Calculated properties

crystal & symmetry & method & result \\
\hline
Mg$_2$Zn$_4$SSe$_5$ & P3m1, trigonal & PW91 & unit-cell volume 288.4 Å³; number of atoms in the cell 12; volume per atom 24.04 Å³ \\
barium magnesium niobium oxide Ba$_3$MgNb$_2$O$_9$ & P$\bar{3}$m1, trigonal & r²SCAN & unit-cell volume (15 atoms) 205.8 Å³; volume per atom 13.72 Å³ \\